DFT results

K2CdBe2S4 (C2/m) by r2SCAN meta-GGA -> unit cell volume (Z = 2) 376.2 Å³